formula  symmetry  functional  remark  result
V3W5  P4/mmm  r2SCAN  -  distance to the convex hull 2 meV atom⁻¹; atomisation energy per atom 6.82 eV per atom; DOS at the Fermi level 0.47 per eV per atom; band-structure Sommerfeld coefficient γ_band 8.96 mJ/(mol K²); calculated density 15.03 g cm⁻³; formation energy per atom including spin-orbit coupling -0.081 eV per atom
Rh2TlAl  P4/mmm  r2SCAN, harmonic  -  upper-to-lower edge frequency ratio of the lowest phonon band gap (r2SCAN, 1 if no gap) 1.36; zero-point energy (ZPE) calculated with r2SCAN 30.5 meV atom⁻¹; phonon entropy at 298 K calculated with r2SCAN 140.4 J/(mol K)
Ir2La3Y  C2/m  r2SCAN  -  distance to the convex hull 21 meV atom⁻¹; atomisation energy per atom 5.71 eV per atom; DOS at the Fermi level 0.79 per eV per atom; band-structure Sommerfeld coefficient γ_band 11.10 mJ/(mol K²); calculated density 7.86 g cm⁻³; formation energy per atom including spin-orbit coupling -0.667 eV per atom
BiLa3O3  C2/m  r2SCAN  -  Cv (T = 50 K) 55.3 J/(mol K); Cv (T = 100 K) 100.8 J/(mol K); Cv (T = 200 K) 143.5 J/(mol K); Cv (T = 298 K) 158.2 J/(mol K); Cv (T = 600 K) 170.1 J/(mol K); Cv (T = 1000 K) 172.9 J/(mol K)
Zr–Au–Ni–Si glass (65 at.% Zr, 13 at.% Au, 12 at.% Ni and 10 at.% Si)  -  r2SCAN  a learned potential made the glass  lattice vibrational entropy at 300 K 4.46 k_B per atom; zero-point energy 27.9 meV atom⁻¹
Fe2PdTi3  P4/mmm  PBEsol+DMFT  -  Sommerfeld parameter γ 14.868 mJ/(mol K²)
GaLa3O  Pm-3m  PBEsol  -  lowest optical-branch frequency at the BZ center (negative for an imaginary mode) 80.20 cm^-1; direction-averaged CLTE at 300 K 10.13 ppm/K; mode-averaged Grüneisen parameter at T = 300 K 1.398; C_p(300 K) 120.70 J/(mol K); entropy (298.15 K) 201.70 J/(mol K)
Ti3V13  Amm2  r2SCAN  -  distance to the convex hull 31 meV atom⁻¹; atomisation energy per atom 4.65 eV per atom; DOS at the Fermi level 1.18 per eV per atom; band-structure Sommerfeld coefficient γ_band 44.3 mJ/(mol K²); calculated density 5.75 g cm⁻³
La3Co7Zn2  R-3m  r2SCAN  -  distance to the convex hull 108 meV atom⁻¹; atomisation energy per atom 4.01 eV per atom; DOS at the Fermi level 0.61 per eV per atom; band-structure Sommerfeld coefficient γ_band 17.4 mJ/(mol K²); calculated density 8.08 g cm⁻³
PbTaTi2  P4/mmm  r2SCAN  -  distance to the convex hull 10 meV atom⁻¹; atomisation energy per atom 5.14 eV per atom; DOS at the Fermi level 0.61 per eV per atom; band-structure Sommerfeld coefficient γ_band 5.72 mJ/(mol K²); calculated density 10.76 g cm⁻³; formation energy per atom including spin-orbit coupling -0.107 eV per atom
CuNi2Rh  I4/mmm  r2SCAN  -  distance to the convex hull 39 meV atom⁻¹; atomisation energy per atom 4.62 eV per atom; DOS at the Fermi level 0.96 per eV per atom; band-structure Sommerfeld coefficient γ_band 9.08 mJ/(mol K²); calculated density 10.08 g cm⁻³
KNa2O9P3  P-1  r2SCAN  -  50 K vibrational entropy 27 J/(mol K); 100 K vibrational entropy 87 J/(mol K); 200 K vibrational entropy 201 J/(mol K); 298 K vibrational entropy 292 J/(mol K); 600 K vibrational entropy 496 J/(mol K); 1000 K vibrational entropy 670 J/(mol K)